First-principles data

When rhombohedral LuNi4Ga2Al (No. 166) ((10-10)-plane biaxial strain: -1%) is calculated with r2SCAN, the unit-cell parameter a is 4.054 angstrom, the c is 23.09 angstrom, the theoretical density is 8.819 g/cm3, the mean distance to the closest neighbouring atom is 2.417 angstrom, the minimum first-shell distance around Ga is 2.376 angstrom and the d_max from Ga to its first coordination shell is 3.129 angstrom.
We ran r2SCAN on orthorhombic Cr3C2 (No. 63) (under uniaxial strain of +1.2% in the [010] direction) and found that its unit-cell parameter a is 2.804 angstrom, its cell length b is 9.282 angstrom, its c is 6.812 angstrom, its theoretical density is 6.745 g/cm3, its mean distance to the closest neighbouring atom is 1.957 angstrom and its minimum first-shell distance around Cr is 1.933 angstrom. When unstrained Cr3C2 (orthorhombic, Pnma) is measured, the density is 6.66 g/cm³.